[r2SCAN+D4] ZnGeClF3 (Pnma): magnetic moment per atom = 0.00 Bohr magnetons per atom
[r²SCAN] tetragonal HfLi2Rb2Se4 (P4_2/mcm, tetragonal): magnetic moment per atom = 0.00 Bohr magnetons per atom
[r²SCAN] hexagonal In2Ni3Ge (P-6m2, hexagonal): magnetic moment per atom = 0.00 Bohr magnetons per atom
[r²SCAN] tetragonal Ga4In2Ir5 (I4/mmm, tetragonal): magnetic moment per atom = 0.00 Bohr magnetons per atom
[r²SCAN] Ac2CdO4 (P42/nmc): magnetic moment per atom = 0.00 Bohr magnetons per atom
[r2SCAN+U] monoclinic FeO2H (Pm, monoclinic) (remark: the magnetic order is undecided): magnetic moment per atom = 0.00 Bohr magnetons per atom
[r²SCAN] orthorhombic ZnLa2Ge6 (Amm2, orthorhombic): magnetic moment per atom = 0.00 Bohr magnetons per atom
[r²SCAN] tetragonal NbTa2Si (I-4, tetragonal): magnetic moment per atom = 0.00 Bohr magnetons per atom
[vdW-DF3-opt2] hexagonal NbBaTe3 (P6_3/mmc, hexagonal): magnetic moment per atom = 0.00 Bohr magnetons per atom
[r²SCAN] hexagonal Y2O2S (P-3m1, trigonal): magnetic moment per atom = 0.00 Bohr magnetons per atom
[r²SCAN] orthorhombic NiThP (Immm, orthorhombic): magnetic moment per atom = 0.00 Bohr magnetons per atom
[rev-vdW-DF2] Tl2MgO2 (R-3m): magnetic moment per atom = 0.00 Bohr magnetons per atom
[HSEsol] monoclinic InIBr2 (C2/m, monoclinic): magnetic moment per atom = 0.00 Bohr magnetons per atom
[r2SCAN0] perovskite CaCsCl3: magnetic moment per atom = 0.00 Bohr magnetons per atom
[r2SCAN+rVV10] orthorhombic Bi2InLiCs2 (Ibam, orthorhombic): magnetic moment per atom = 0.00 Bohr magnetons per atom
[r²SCAN] tetragonal MnLi2OSe (P4/mbm, tetragonal): magnetic moment per atom = 0.00 Bohr magnetons per atom